Calculated properties

Mg3 P1 Sb1 in P63cm by HSE06+D3 => computed band gap Eg 2.08 eV
InSnVF6 in P1 by HSE06 hybrid DFT => computed band gap Eg 3.00 eV
As1 S4 Tl3 in Pnma, using the r2SCAN-rVV10 relaxed structure by CAM-B3LYP => computed band gap Eg 4.80 eV [experimental value: band gap = 1.8 eV]
Ag1 In4 Rh5 in P4/mmm by r2SCAN meta-GGA => computed band gap Eg 0.00 eV
C1 La1 Ni2 P1 in Cmcm by PBEsol+DMFT => computed band gap Eg 0.00 eV
Rb2Au3Tl in Pmma by HSE06 hybrid DFT => computed band gap Eg 0.00 eV
Be2 Hg3 S1 Se4 in R3m by HSE06 hybrid DFT => computed band gap Eg 0.73 eV
As2 Ga2 In3 Sb3 in C2 by HSE06 hybrid DFT => computed band gap Eg 0.44 eV
La1 Mo1 O6 Sr2 in P21/c by HSE06 hybrid DFT => computed band gap Eg 1.56 eV
Na6ZnBr8 in Fm-3m by HSE06 hybrid DFT => computed band gap Eg 4.75 eV
Au4 Ca1 Sr1 Y2 Zn4 in C2/m, +2.4% (001) biaxial strain, out-of-plane dimension fixed by vdW-DF-cx => computed band gap Eg 0.00 eV
ordered MgSe0.8S0.2 in Immm by HSE06 hybrid DFT => computed band gap Eg 2.69 eV
MoVS4 in Cm, sheet, 1 layer by HSE06+D3(BJ) => computed band gap Eg 0.00 eV
As2 F2 O6 Zr1 in P-3m1, P = 2 GPa by r²SCAN0 => computed band gap Eg 6.96 eV
Au1 Ni1 Zn6 in C2/m by r2SCAN meta-GGA => computed band gap Eg 0.00 eV
La1 Nb1 S6 Sc2 in P21/c by r²SCAN+rVV10 => computed band gap Eg 0.63 eV
Al3 Cu1 Ti2 W10 in Fmm2, under biaxial strain of +3% in the (001) plane by PBEsol+DMFT => computed band gap Eg 0.00 eV
Zn0.875Cu0.125O in P63mc, statistically disordered mixed crystal by HSE06 hybrid DFT => computed band gap Eg 2.43 eV
C12H10CdCl2N6S2 in P2/c by r²SCAN+rVV10 => computed band gap Eg 0.47 eV
Ag3NbSe4 in P-43m by r2SCAN meta-GGA => computed band gap Eg 1.59 eV
Ba2 O8 Tc3 in Cmmm by HSE06 hybrid DFT => computed band gap Eg 2.01 eV
Sc2CSe in R-3m by HSE06 hybrid DFT => computed band gap Eg 0.00 eV
As2 Mg2 Sr1 in P-3m1 by B1WC => computed band gap Eg 2.07 eV
As1 Rh1 Se1 in P213, under biaxial strain of -0.75% in the (111) plane by DFT-LDA => computed band gap Eg 0.80 eV
B1 Rb1 Se3 Tl2 in P21/m by r²SCAN+rVV10 => computed band gap Eg 1.42 eV
Fe1 O1 Se1 in P21/c, under biaxial strain of -2.4% in the (100) plane by DFT (PBEsol) => computed band gap Eg 0.42 eV
TaNbO2I4 in P1 by DD-r²SCANH with spin-orbit coupling => computed band gap Eg 1.92 eV
In3 Mg2 Pd4 in P-3m1 by r2SCAN meta-GGA => computed band gap Eg 0.00 eV
zirconium monotelluride in P4/nmm, two-dimensional crystal, 2-layer by HSE06+D3(BJ) => computed band gap Eg 0.00 eV
F6 Ga2 Ti1 in C2/m by HSE06 hybrid DFT => computed band gap Eg 3.23 eV
Al2 Cu1 Ir1 in Cmme, -1.6% uniaxial deformation along [010] by HSEsol => computed band gap Eg 0.00 eV
Hg2 Mg1 Pd5 in I4/mmm by LDA (VWN) => computed band gap Eg 0.00 eV